Calculated properties

Q: What does r²SCAN give for Ba<sub>2</sub>CaPd<sub>3</sub>O<sub>6</sub> (Fmmm)?
A: The formation enthalpy is -1.9 eV atom⁻¹.

Q: What does MN15-L give for a neutral Se vacancy (site 4 of 6) in Mg3Cd5Se8 (Pm) (32-atom cell)?
A: The computed width of the largest electronic gap close to E<sub>F</sub> is 1.977 eV and the computed energy of the lowest unoccupied state relative to the highest occupied state is 1.977 eV.

Q: What does r²SCAN give for Ba<sub>2</sub>TaO<sub>4</sub> (I4/mmm)?
A: The CIELAB lightness is 29.

Q: What does r2SCAN+rVV10 give for cadmium selenide (R3m)?
A: The specific heat c at T = 300 K is 0.252 J/(g K).

Task: estimate the r2SCAN+D3(BJ) result for HfSn<sub>4</sub>S<sub>8</sub>Se<sub>2</sub> (C2/m).
Answer: mean atomic volume 24 Å³/atom

Task: estimate the r²SCAN result for ordered Lu<sub>2</sub>S<sub>2</sub>Te<sub>0.5</sub>Se<sub>0.5</sub> (C2/m).
Answer: min. optical phonon freq. at Γ (imag. as negative) 22.85 cm^-1

Task: estimate the r2SCAN+U result for Li2MnF5 (C2/c).
Answer: Mn quadrupolar coupling magnitude 46.3 MHz and frequency of the uppermost Mn NQR line 13.8 MHz

Task: estimate the r2SCAN+rVV10 result for C10H16N10S2Zn (C2/c).
Answer: Bader partial charge averaged over Zn sites 1.31 e, Bader partial charge averaged over C sites 0.53 e, Bader partial charge averaged over N sites -0.97 e, Bader partial charge averaged over H sites 0.17 e and Bader partial charge averaged over S sites 0.22 e

Q: What does LC-ωPBE give for KSn<sub>2</sub>S<sub>4</sub> (Cm)?
A: The computed energy band gap is 7.6 eV.

Task: estimate the r²SCAN result for La<sub>5</sub>Pt<sub>2</sub> (C2/c).
Answer: unscreened plasma frequency 1.81 eV, Fermi velocity v<sub>F</sub> (rms) 1.87 ×10⁵ m/s, ρλ 30.5 ×10⁻¹⁶ Ω m², minimum plasma energy ħω_p 1.71 eV, maximum plasma energy ħω_p 1.90 eV and product of bulk resistivity and mean free path (ρ<sub>0λ</sub>) along the optimal axis 27.7 ×10⁻¹⁶ Ω m²

Q: What does r²SCAN give for BaPaPO<sub>2</sub> (P4mm)?
A: The Bader volume averaged over Ba sites is 25.5 Å^3, the Bader volume averaged over Pa sites is 18.1 Å^3, the Bader volume averaged over P sites is 31.7 Å^3 and the Bader volume averaged over O sites is 16.2 Å^3.

Q: What does r²SCAN give for PbTeO4 (C2/c)?
A: The effective hole mass along a direction tilted 15° from the c axis is 1.5 m0, the hole effective mass at 15° from the normal to the bc plane is 2.8 m0 and the hole effective mass along b is 9.7 m0.

Task: estimate the r2SCAN+rVV10 result for La<sub>8</sub>Ir<sub>3</sub>PTe<sub>3</sub> (R-3m).
Answer: computed E<sub>g</sub> (with SOC) 0.00 eV

Task: estimate the HSE result for the (Hf<sub>Si</sub> + Si<sub>N</sub>) complex in beta-silicon nitride (P6<sub>3</sub>/m).
Answer: (+/0) donor level above the valence band 3.15 eV, donor ionization energy (+/0) 2.63 eV, acceptor ionization energy (0/-) 3.38 eV, (0/-) acceptor level below the conduction band 2.39 eV, (-/2-) double acceptor level above the valence band 4.65 eV and (-/2-) double acceptor level below the conduction band 1.12 eV

Q: What does r²SCAN give for Ba<sub>3</sub>Bi<sub>2</sub>O<sub>7</sub> (I4/mmm)?
A: The λ at the reflectance dip is 700 nm and the R at the reflectance dip is 2 %.

Q: What does TM give for Pb<sub>3</sub>Zn<sub>2</sub>Se<sub>2</sub>Te<sub>3</sub> (R3m) (remark: doubtful: the gap is so narrow that the bands may be inverted)?
A: The electron effective mass m* is 0.46 m0.